La2PtCu4Ga3 (space group P-4m2, #115) | r²SCAN | ε1 at 633 nm -8.0 | imaginary part of the relative permittivity at 633 nm 15